formula, symmetry, theory, remark, result
MnAl2Se2S2, C2, r2SCAN, -, vibrational entropy (50 K) 22.4 J/(mol K); vibrational entropy (100 K) 66.5 J/(mol K); vibrational entropy (200 K) 144.2 J/(mol K); vibrational entropy (298 K) 202.3 J/(mol K); vibrational entropy (600 K) 316.4 J/(mol K); vibrational entropy (1000 K) 403.9 J/(mol K)
Ge₂₃Sn₁₄Te₃₂Se₃₁ glass, -, r2SCAN+rVV10, a learned potential made the glass, vibrational entropy at 300 K 5.44 k_B per atom; zero-point energy 22.2 meV/atom
LaAu2, I41/amd, r2SCAN, -, energy above hull 43 meV/atom; cohesive energy 4.43 eV/atom; states at Fermi level 0.48 per eV per atom; unenhanced Sommerfeld coefficient 3.39 mJ/(mol K²); density 11.67 g/cm³; formation energy with spin-orbit coupling -0.860 eV/atom
tetragonal Ni₂Cu, I4₁/amd, PBEsol+DMFT, -, electronic heat capacity coefficient γ 28.332 mJ/(mol K²)